[r²SCAN+rVV10] monoclinic Sr2BiScO6 (P2_1/c, monoclinic): magnetic moment = 0.00 μB/formula unit